Simulation summary

When Rh9Ir2Pd (P4/mmm) is calculated with r²SCAN, the spectral width of the hyperbolic regime is 0.00 eV and the interband ε2 averaged over 800–2500 nm is 86. We ran r²SCAN on glassy molybdenum-tantalum-silicon (68 at.% Mo, 26 at.% Ta and 6 at.% Si) (remark: a learned potential made the glass; some cells are partly ordered) and found that its electrical resistivity at 300 K from the Kubo-Greenwood formula is 121 μΩ cm. When Sc4BaO6 (Cmcm) is calculated with r²SCAN, the mean Bader atomic volume of barium is 20.6 Å3, the mean Bader atomic volume of scandium is 9.3 Å3 and the mean Bader atomic volume of oxygen is 13.5 Å3. We ran r2SCAN+rVV10 on Y2K2TeS6 (C2/m) and found that its electron effective mass along b is 0.98 m₀, its conduction-band effective mass along the bc-plane normal is 2.7 m₀ and its electron effective mass along c is 6.3 m₀. When Dy incorporated on the Y sublattice in Ba2YC2O6F3 (Pbcn) (growth conditions giving the lowest defect formation energy) is calculated with r2SCAN with HSE06 band edges, the energy of formation for net charge 0 with the electron chemical potential at the VBM is -0.10 eV. When F-43m ZnS(110) on Cmcm BaPdS2(110) is calculated with r2SCAN+rVV10, the work of separation W_sep is 0.51 J/m2, the shortest nearest-neighbour distance across the interface is 2.36 Å and the interfacial dipole energy is 1.65 eV. When GeIrO4 (P2/c) is calculated with r²SCAN, the largest atomic magnetic moment is 0.37 Bohr magnetons, the μ_0M_s is 0.00 T and the energy gain of the FM state over the most stable alternative spin configuration is -19 meV per magnetic atom. We ran r2SCAN+U on a (10-1)-oriented surface of TiMnO4 (P2_1/c) (outermost layer 2 O, subsurface MnTi) and found that its change in distance of the outermost O atoms from the slab midplane on relaxation is 0.02 Å. We ran GGA-PBEsol on Mn4NbTi3 (Pmmm) and found that its density of electronic states g(E) within roughly 0.2 eV on either side of the Fermi level is 0.911 states/eV per atom. When MnCs2F5 (P4/mmm) is calculated with r2SCAN+U, the per-axis rms displacement of Cs atoms from equilibrium at 298 K is 0.161 Å, the per-axis rms displacement of Mn atoms from equilibrium at 298 K is 0.108 Å and the per-axis rms displacement of F atoms from equilibrium at 298 K is 0.147 Å. When Ru5TaSc4 (P4/mmm) is calculated with r²SCAN, the plasma frequency is 5.65 eV, the RMS Fermi velocity is 6.45 ×10⁵ m/s, the λ × ρ0 is 10.6 ×10⁻¹⁶ Ω m², the smallest principal plasma frequency is 4.73 eV, the Drude plasma energy (maximum over directions) is 6.06 eV and the ρλ along the most favorable axis is 9.49 ×10⁻¹⁶ Ω m². When Au2BaAs2 (P2_1/m) is calculated with r²SCAN, the bandgap calculated with spin–orbit coupling (SOC) is 0.00 eV. We ran r2SCAN+U on Fe2ZnBa3O9 (P-3m1) and found that its μ_0M_s is 0.41 T and its P(EF) is -32 %. When GaNi2Ge3 (C222_1) is calculated with r²SCAN, the shear modulus G is 71.2 GPa, the elastic modulus (E) is 180 GPa, the Poisson's ratio is 0.26, the D_calc is 7.73 g/cm³, the bulk modulus −V(∂P/∂V) is 127 GPa and the elastic anisotropy (universal index) is 0.05. We ran r2SCAN+U+rVV10 on VPbNa2Cl8 (P2/m) and found that its electron effective mass for density of states calculations is 1.6 m₀, its effective density of states in the conduction band at 300 K is 5.2e+19 cm^-3, its gap to the next-higher conduction band in the same spin channel is 0.97 eV, its valence-band hole effective mass is 0.83 m₀, its mdh* is 1.9 m₀ and its Nv at 300 K is 6.5e+19 cm^-3. We ran r2SCAN+U on UBa2KO5 (Immm) and found that its Ba NQCC (absolute value) is 60.4 MHz and its frequency of the uppermost Ba NQR line is 33.6 MHz. When GaCsBr4 (Pnma) is calculated with r2SCAN+rVV10, the Ga NQCC (absolute value) is 3.95 MHz and the frequency of the uppermost Ga NQR line is 2.14 MHz. When AlCu4Pd5 (P4/mmm) is calculated with r²SCAN, the unscreened Drude ħω_p is 5.12 eV, the unscreened plasma energy (minimum over polarisation directions) is 4.99 eV, the Q_LSP (−ε′/ε″) at 633 nm is 0.58, the opaque-surface solar absorptance α_sol is 35 %, the visible light transmission (VLT) through a 10 nm film is 28 % and the spectral width of the hyperbolic regime is 0.00 eV. We ran HSE on InPaI6 (C2/m) and found that its calculated single-layer band gap is 1.71 eV. When RuMn2Nb3 (P4/mmm) is calculated with r²SCAN, the atomic volume is 14.7 Å^3/atom. We ran r2SCAN with HSE06 band edges on P on the Al site in Al2InP3 (Cc) (under growth conditions most conducive to the defect, on the 4a site at (0.0, 0.42, 1)) and found that its defect formation energy E^f for a mid-gap Fermi level is 1.70 eV. We ran r²SCAN on HfCdGeO5 (C2/c) and found that its ΔE_hull is 42 meV/atom, its cohesion energy is 5.61 eV atom⁻¹, its D_calc is 6.99 g/cm³ and its E_form (SOC) is -2.415 eV atom⁻¹. We ran r2SCAN+rVV10 on C7H6AgI2NS (P2_1/c) and found that its calculated energy gap is 1.98 eV. We ran r²SCAN on Rb2MgGeTe4 (I-42m) (remark: doubtful) and found that its mean electronic dielectric constant ε∞ is 5.689 and its zero-frequency electronic refractive index (directional average) is 2.385.